DFT results

With HSE06 with spin–orbit coupling, we obtain for CdSiAsP (I212121, orthorhombic) a undoped conductivity over relaxation time (900 K) of 5.9e-05 ×10¹⁸ per Ω m s.

With HSE06 with spin–orbit coupling, we obtain for LaAuSb2 (P4/nmm) a undoped conductivity over relaxation time (300 K) of 390 ×10¹⁸ per Ω m s, a undoped conductivity over relaxation time (600 K) of 390 ×10¹⁸ per Ω m s and a undoped conductivity over relaxation time (900 K) of 380 ×10¹⁸ per Ω m s.

Calculations on the calcium lanthanum bismuth telluride CaLaBiTe (R3m, rhombohedral) with HSE06 with spin–orbit coupling yield a undoped conductivity over relaxation time (300 K) of 0.10 ×10¹⁸ per Ω m s, a undoped conductivity over relaxation time (600 K) of 1.1 ×10¹⁸ per Ω m s and a undoped conductivity over relaxation time (900 K) of 3.2 ×10¹⁸ per Ω m s.

Calculations on the calcium nickel oxide CaNiO3 (P63mc, hexagonal) with r²SCAN+U with spin–orbit coupling yield a undoped conductivity over relaxation time (a, 900 K) of 0.00053 ×10¹⁸ per Ω m s and a undoped conductivity over relaxation time (c, 900 K) of 0.00034 ×10¹⁸ per Ω m s.

Calculations on ordered Hg0.25Cd0.75Te (I-42m, tetragonal) with r²SCAN with spin–orbit coupling (remark: The undoped crystal's own electrons and holes change the coefficient by 10 μV/K or more up to 10¹⁸ per cm³ at 600 K and up to 10¹⁹ at 900 K, and the second set's often at heavier doping and lower temperature too. Those values hang on the gap, and on giving electrons and holes the same relaxation time. r2SCAN usually makes a gap too narrow. HSE06 gives these bands a gap of 0.87 eV) yield a undoped conductivity over relaxation time (a, 300 K) of 4.9e-05 ×10¹⁸ per Ω m s, a undoped conductivity over relaxation time (a, 600 K) of 0.020 ×10¹⁸ per Ω m s, a undoped conductivity over relaxation time (a, 900 K) of 0.19 ×10¹⁸ per Ω m s, a undoped conductivity over relaxation time (c, 300 K) of 4.9e-05 ×10¹⁸ per Ω m s, a undoped conductivity over relaxation time (c, 600 K) of 0.020 ×10¹⁸ per Ω m s and a undoped conductivity over relaxation time (c, 900 K) of 0.18 ×10¹⁸ per Ω m s.

With r²SCAN with spin–orbit coupling, we obtain for Cu2O (Fd-3m) (remark: The undoped crystal's own electrons and holes change the coefficient by 10 μV/K or more up to 10¹⁸ per cm³ at 900 K, and the second set's often at heavier doping and lower temperature too. Those values hang on the gap, and on giving electrons and holes the same relaxation time. r2SCAN usually makes a gap too narrow. HSE06 gives these bands a gap of 2.55 eV) a undoped conductivity over relaxation time (600 K) of 4.5e-05 ×10¹⁸ per Ω m s and a undoped conductivity over relaxation time (900 K) of 0.0044 ×10¹⁸ per Ω m s.

With r²SCAN with spin–orbit coupling, we obtain for PdSi3P2 (P1, triclinic) (remark: The undoped crystal's own electrons and holes change the coefficient by 10 μV/K or more up to 10¹⁸ per cm³ at 300 K, up to 10¹⁹ at 600 K and up to 10²⁰ at 900 K, and the second set's often at heavier doping and lower temperature too. Those values, of which some even have their sign reversed, hang on the gap, and on giving electrons and holes the same relaxation time. r2SCAN usually makes a gap too narrow. HSE06 gives these bands a gap of 0.35 eV) a undoped conductivity over relaxation time (best conducting, 300 K) of 0.29 ×10¹⁸ per Ω m s, a undoped conductivity over relaxation time (best conducting, 600 K) of 2.4 ×10¹⁸ per Ω m s, a undoped conductivity over relaxation time (best conducting, 900 K) of 6.6 ×10¹⁸ per Ω m s, a undoped conductivity over relaxation time (second, 300 K) of 0.25 ×10¹⁸ per Ω m s, a undoped conductivity over relaxation time (second, 600 K) of 2.0 ×10¹⁸ per Ω m s and a undoped conductivity over relaxation time (second, 900 K) of 4.9 ×10¹⁸ per Ω m s.

Calculations on tetragonal AgTmTe2 with HSE06 hybrid DFT yield a undoped conductivity over relaxation time (900 K) of 0.0010 ×10¹⁸ per Ω m s.

With HSE06 with spin–orbit coupling, we obtain for AgCuZnSiTe4 (I-4) a undoped conductivity over relaxation time (600 K) of 0.0016 ×10¹⁸ per Ω m s and a undoped conductivity over relaxation time (900 K) of 0.042 ×10¹⁸ per Ω m s.

Calculations on the barium cadmium arsenide Ba2CdAs2 (Cmc21, orthorhombic) with r²SCAN with spin–orbit coupling (remark: The undoped crystal's own electrons and holes change the coefficient by 10 μV/K or more up to 10¹⁸ per cm³ at 900 K, and the second set's often at heavier doping and lower temperature too. Those values hang on the gap, and on giving electrons and holes the same relaxation time. r2SCAN usually makes a gap too narrow. HSE06 gives these bands a gap of 1.03 eV) yield a undoped conductivity over relaxation time (a, 600 K) of 0.0014 ×10¹⁸ per Ω m s, a undoped conductivity over relaxation time (a, 900 K) of 0.035 ×10¹⁸ per Ω m s, a undoped conductivity over relaxation time (b, 600 K) of 0.0014 ×10¹⁸ per Ω m s, a undoped conductivity over relaxation time (b, 900 K) of 0.030 ×10¹⁸ per Ω m s, a undoped conductivity over relaxation time (c, 600 K) of 0.0011 ×10¹⁸ per Ω m s and a undoped conductivity over relaxation time (c, 900 K) of 0.028 ×10¹⁸ per Ω m s.

Calculations on β-AgMgSb with HSE06 with spin–orbit coupling yield a undoped conductivity over relaxation time (a, 300 K) of 100 ×10¹⁸ per Ω m s, a undoped conductivity over relaxation time (a, 600 K) of 110 ×10¹⁸ per Ω m s, a undoped conductivity over relaxation time (a, 900 K) of 110 ×10¹⁸ per Ω m s, a undoped conductivity over relaxation time (c, 300 K) of 83 ×10¹⁸ per Ω m s, a undoped conductivity over relaxation time (c, 600 K) of 83 ×10¹⁸ per Ω m s and a undoped conductivity over relaxation time (c, 900 K) of 85 ×10¹⁸ per Ω m s.

Calculations on Y2CH2 (P-3m1, trigonal) with HSE06 with spin–orbit coupling yield a undoped conductivity over relaxation time (300 K) of 13 ×10¹⁸ per Ω m s, a undoped conductivity over relaxation time (600 K) of 15 ×10¹⁸ per Ω m s and a undoped conductivity over relaxation time (900 K) of 18 ×10¹⁸ per Ω m s.

Calculations on BaYAgSe2S (Cmcm) with r²SCAN with spin–orbit coupling yield a undoped conductivity over relaxation time (a, 900 K) of 0.00026 ×10¹⁸ per Ω m s, a undoped conductivity over relaxation time (b, 900 K) of 0.00015 ×10¹⁸ per Ω m s and a undoped conductivity over relaxation time (c, 900 K) of 0.00010 ×10¹⁸ per Ω m s.

With HSE06 with spin–orbit coupling, we obtain for ThOSe (P4/nmm) a undoped conductivity over relaxation time (900 K) of 0.00080 ×10¹⁸ per Ω m s.

Calculations on the hafnium copper germanide HfCuGe (I4/mmm, tetragonal) with r²SCAN with spin–orbit coupling (remark: The undoped crystal's own electrons and holes change the coefficient by 10 μV/K or more up to 10²¹ per cm³ at 300 K, up to 10²¹ at 600 K and up to 10²¹ at 900 K, and the second set's often at heavier doping and lower temperature too. Those values hang on the overlap, and on giving electrons and holes the same relaxation time. HSE06 gives these bands no gap) yield a undoped conductivity over relaxation time (300 K) of 380 ×10¹⁸ per Ω m s, a undoped conductivity over relaxation time (600 K) of 380 ×10¹⁸ per Ω m s and a undoped conductivity over relaxation time (900 K) of 380 ×10¹⁸ per Ω m s.

Calculations on beta′-As2Te3 (P21/m, monoclinic) with r²SCAN with spin–orbit coupling (remark: The undoped crystal's own electrons and holes change the coefficient by 10 μV/K or more up to 10¹⁹ per cm³ at 600 K and up to 10²⁰ at 900 K, and the second set's often at heavier doping and lower temperature too. Those values, of which some even have their sign reversed, hang on the gap, and on giving electrons and holes the same relaxation time. r2SCAN usually makes a gap too narrow. In the DFT code and without spin-orbit coupling, HSE06 gives these bands a gap of 0.62 eV) yield a undoped conductivity over relaxation time (300 K) of 0.010 ×10¹⁸ per Ω m s, a undoped conductivity over relaxation time (600 K) of 0.52 ×10¹⁸ per Ω m s and a undoped conductivity over relaxation time (900 K) of 2.5 ×10¹⁸ per Ω m s.